Calculated properties

* triclinic Sn$_2$Ag$_3$Sb$_2$ (P$\bar{1}$, no. 2): OFR2 (remark: doubtful: the cells may differ in a second way, such as a distortion that only some of them made, so their differences needn't come from the stated change) unit cell volume 165.0 Å³, number of atoms in the cell 7, volume per atom 23.58 Å³
* monoclinic Ca$_4$SeSF$_4$ (C2/m, no. 12): GGA-PBEsol unit cell volume 349.2 Å³, number of atoms in the cell 20, volume per atom 17.46 Å³
* Ga5Al3P5As3 (P3m1): GFN1-xTB (tight binding) unit cell volume (16 atoms) 358.1 Å³, volume per atom 22.38 Å³
* Ag2AuGe (F-43m): r²SCAN unit cell volume 282.2 Å³, number of atoms in the cell 16
* ScAs3Se6 (R3m): rVV10 unit cell volume (hexagonal axes, Z = 3) 727.0 Å³, volume per atom 24.23 Å³
* cubic VLi$_3$O$_4$ (P$\bar{4}$3m, no. 215): r2SCAN+U unit cell volume (8 atoms) 83.68 Å³
* monoclinic ZnSiN$_2$ (P2$_1$/c, no. 14): PET-MAD-S 1.6 (machine-learned potential) unit cell volume (Z = 4) 173.1 Å³, volume per atom 10.82 Å³
* Ba2GaSn6 (Fm-3m): r²SCAN unit cell volume 1121 Å³, number of formula units Z 4
* trigonal IrBaSbO$_6$ (P312, no. 149): r²SCAN unit cell volume 140.3 Å³, number of atoms in the cell 9
* monoclinic MoVPtSe$_6$ (Cm, no. 8): r2SCAN+rVV10+SOC unit cell volume 367.3 Å³, number of formula units Z 2
* monoclinic In$_2$Li$_2$GeS$_6$ (Cc, no. 9): HSEsol unit cell volume 978.6 Å³, number of formula units Z 4, volume per atom 22.24 Å³
* cubic PdNi$_7$ (Fm$\bar{3}$m, no. 225): r²SCAN unit cell volume 358.1 Å³, number of formula units Z 4
* MgO: PET-OMAD-S+D3(BJ) (machine-learned potential) unit cell volume (8 atoms) 73.10 Å³, volume per atom 9.137 Å³
* Rb3MgBr5 (I4/mcm): r2SCAN+rVV10 unit cell volume (Z = 4) 1242 Å³
* orthorhombic Al$_2$CaTe$_2$Se$_2$ (Pnc2, no. 30): MACE-MPA-0+D3(BJ) (machine-learned potential) unit cell volume (Z = 2) 389.2 Å³
* trigonal Tc$_3$NaO$_9$ (P$\bar{3}$m1, no. 164): GGA-PBEsol unit cell volume (13 atoms) 158.9 Å³
* cubic NiMg$_6$O$_8$ (Fm$\bar{3}$m, no. 225): HSE unit cell volume (60 atoms) 576.0 Å³
* orthorhombic NbGaO$_4$ (Pnc2, no. 30): MS2 unit cell volume 128.8 Å³, number of formula units Z 2
* orthorhombic Cu$_7$La$_2$Ba$_4$O$_{15}$ (Cmmm, no. 65): r²SCAN unit cell volume (Z = 2) 776.2 Å³
* rhombohedral Fe$_6$W$_5$Ti$_2$ (R$\bar{3}$m, no. 166): LDA unit cell volume (hexagonal axes, 39 atoms) 495.3 Å³, volume per atom 12.70 Å³
* monoclinic In$_2$ScTe$_2$S$_2$ (Cm, no. 8): GGA-PBEsol unit cell volume (Z = 2) 363.2 Å³
* monoclinic PbSnGe$_3$Si$_3$ (Pm, no. 6): r²SCAN unit cell volume (8 atoms) 199.5 Å³, volume per atom 24.93 Å³
* rhombohedral VCrS$_3$ (R$\bar{3}$, no. 148): r²SCAN unit cell volume (hexagonal axes) 511.2 Å³, number of formula units Z 6
* cubic In$_{26}$TcP$_{26}$Se (F$\bar{4}$3m, no. 216): r2SCAN+rVV10 unit cell volume (Z = 4) 5512 Å³, volume per atom 25.52 Å³
* CuZnAl4 (I422): PET-OMat-S (machine-learned potential) unit cell volume (Z = 2) 186.6 Å³
* orthorhombic InKS (Cmcm, no. 63): HISS unit cell volume 353.0 Å³, number of atoms in the cell 12
* 6H-Fe$_2$Ba$_3$TeO$_9$: r2SCAN+U unit cell volume (Z = 2) 409.8 Å³
* Rb3Ag3As2 (R-3m): WC unit cell volume (hexagonal axes, 24 atoms) 696.6 Å³
* triclinic Hg$_3$GeO$_4$ (P1, no. 1): LDA unit cell volume 132.6 Å³, number of formula units Z 1
* trigonal GdCmO$_3$ (P3m1, no. 156): r²SCAN unit cell volume 73.05 Å³, number of atoms in the cell 5
* 2H-CoBaO$_3$: r2SCAN+U unit cell volume (Z = 2) 132.4 Å³
* rhombohedral MnCr$_3$Si$_4$ (R3, no. 146): MACE-MPA-0 (machine-learned potential) unit cell volume (hexagonal axes) 297.9 Å³, number of atoms in the cell 24